Within r2SCAN meta-GGA, B₆CeCo₁₂ (R3̄m) is found to have a free-carrier plasma frequency of 2.44 eV, a square root of the mean-square Fermi velocity of 2.20 ×10⁵ m/s, a ρλ of 21.9 ×10⁻¹⁶ Ω m², a lowest free-carrier plasma energy of 2.02 eV, a maximum Drude plasma frequency of 2.63 eV and a resistivity scaling figure of merit ρλ for the best axis of 20.8 ×10⁻¹⁶ Ω m².
Within r2SCAN meta-GGA, Mn₅P₃Zr (P2₁/m) is found to have a free-carrier plasma frequency of 2.19 eV, a square root of the mean-square Fermi velocity of 2.30 ×10⁵ m/s, a ρλ of 25.7 ×10⁻¹⁶ Ω m², a lowest free-carrier plasma energy of 2.01 eV, a maximum Drude plasma frequency of 2.42 eV and a resistivity scaling figure of merit ρλ for the best axis of 21.1 ×10⁻¹⁶ Ω m².
Within r2SCAN meta-GGA, Al₂Ba₂Zn₃ (C2/m) is found to have a free-carrier plasma frequency of 3.82 eV, a square root of the mean-square Fermi velocity of 4.95 ×10⁵ m/s, a ρλ of 18.4 ×10⁻¹⁶ Ω m², a lowest free-carrier plasma energy of 3.20 eV, a maximum Drude plasma frequency of 4.26 eV and a resistivity scaling figure of merit ρλ for the best axis of 15.6 ×10⁻¹⁶ Ω m².
Within r2SCAN meta-GGA, AuLa₄Pd₃ (Pmm2) is found to have a free-carrier plasma frequency of 4.20 eV, a square root of the mean-square Fermi velocity of 4.73 ×10⁵ m/s, a ρλ of 13.8 ×10⁻¹⁶ Ω m², a lowest free-carrier plasma energy of 3.35 eV, a maximum Drude plasma frequency of 4.98 eV and a resistivity scaling figure of merit ρλ for the best axis of 9.91 ×10⁻¹⁶ Ω m².
Within r2SCAN meta-GGA, CaPd₂Sn (R3̄m) is found to have a free-carrier plasma frequency of 6.33 eV, a square root of the mean-square Fermi velocity of 8.49 ×10⁵ m/s, a ρλ of 10.9 ×10⁻¹⁶ Ω m², a lowest free-carrier plasma energy of 4.85 eV, a maximum Drude plasma frequency of 6.96 eV and a resistivity scaling figure of merit ρλ for the best axis of 9.25 ×10⁻¹⁶ Ω m².
Within r2SCAN meta-GGA, InLa₃Li₃Si₂ (P6̄2m) is found to have a free-carrier plasma frequency of 2.09 eV, a square root of the mean-square Fermi velocity of 3.75 ×10⁵ m/s, a ρλ of 49.0 ×10⁻¹⁶ Ω m², a lowest free-carrier plasma energy of 1.32 eV, a maximum Drude plasma frequency of 3.11 eV and a resistivity scaling figure of merit ρλ for the best axis of 27.1 ×10⁻¹⁶ Ω m².
Ti2VPdN (P4/mmm) was studied in r2SCAN meta-GGA, where its free-carrier plasma frequency equals 2.61 eV, its square root of the mean-square Fermi velocity equals 3.18 ×10⁵ m/s, its ρλ equals 27.1 ×10⁻¹⁶ Ω m², its lowest free-carrier plasma energy equals 1.64 eV, its maximum Drude plasma frequency equals 2.98 eV and its resistivity scaling figure of merit ρλ for the best axis equals 22.1 ×10⁻¹⁶ Ω m².
Within r2SCAN meta-GGA, AuCa₃Pd (P2₁/c) is found to have a free-carrier plasma frequency of 2.61 eV, a square root of the mean-square Fermi velocity of 3.59 ×10⁵ m/s, a ρλ of 27.5 ×10⁻¹⁶ Ω m², a lowest free-carrier plasma energy of 2.26 eV, a maximum Drude plasma frequency of 2.82 eV and a resistivity scaling figure of merit ρλ for the best axis of 23.1 ×10⁻¹⁶ Ω m².
Within r2SCAN meta-GGA, AgF₅Li (I4̄) is found to have a free-carrier plasma frequency of 3.07 eV, a square root of the mean-square Fermi velocity of 8.02 ×10⁵ m/s, a ρλ of 41.6 ×10⁻¹⁶ Ω m², a lowest free-carrier plasma energy of 0.06 eV, a maximum Drude plasma frequency of 5.32 eV and a resistivity scaling figure of merit ρλ for the best axis of 13.9 ×10⁻¹⁶ Ω m².
Within r2SCAN meta-GGA, Ni₄Pd₃V (I4/mmm) is found to have a free-carrier plasma frequency of 3.54 eV, a square root of the mean-square Fermi velocity of 2.69 ×10⁵ m/s, a ρλ of 13.1 ×10⁻¹⁶ Ω m², a lowest free-carrier plasma energy of 3.11 eV, a maximum Drude plasma frequency of 3.74 eV and a resistivity scaling figure of merit ρλ for the best axis of 12.2 ×10⁻¹⁶ Ω m².
Within r2SCAN meta-GGA, Co₁₆VY₂ (R3m) is found to have a free-carrier plasma frequency of 2.52 eV, a square root of the mean-square Fermi velocity of 1.79 ×10⁵ m/s, a ρλ of 19.4 ×10⁻¹⁶ Ω m², a lowest free-carrier plasma energy of 2.50 eV, a maximum Drude plasma frequency of 2.53 eV and a resistivity scaling figure of merit ρλ for the best axis of 18.4 ×10⁻¹⁶ Ω m².
Within r2SCAN meta-GGA, AuPtSr₂ (P4/mmm) is found to have a free-carrier plasma frequency of 4.97 eV, a square root of the mean-square Fermi velocity of 7.32 ×10⁵ m/s, a ρλ of 15.9 ×10⁻¹⁶ Ω m², a lowest free-carrier plasma energy of 4.88 eV, a maximum Drude plasma frequency of 5.02 eV and a resistivity scaling figure of merit ρλ for the best axis of 15.3 ×10⁻¹⁶ Ω m².